polar orthorhombic HfO2 in Pca2_1, no. 29, defect pair of substitutional Al on the Hf site and substitutional Al on the Hf site by HSE06 (remark: the host may rearrange around Al_Hf–Al_Hf(0)) → binding energy for neutral defects (energy released on pairing) 1.43 eV
β-Ga2O3 in C2/m, no. 12, defect pair of substitutional F on the O site and substitutional Hf on the Ga site by HSE06 → binding energy for Fermi level at the host's own trapped hole's level (energy released on pairing) -0.64 eV, binding energy for Fermi energy at mid-gap (energy released on pairing) -0.64 eV, binding energy for Fermi energy at the conduction band edge (energy released on pairing) -0.64 eV, binding energy for neutral defects (energy released on pairing) -0.64 eV
ordered Hf0.5Zr0.5O2 in Pc, no. 7, defect pair of substitutional Al on the Zr site and substitutional Y on the Hf site, ordered alloy by HSE06 (remark: the host may rearrange around Al_Zr–Y_Hf(+1); the host may rearrange around Al_Zr(+1)) → binding energy for Al_Zr^{•} + Y_Hf^{×} → (Al_Zr-Y_Hf)^{•} (energy released on pairing) 1.35 eV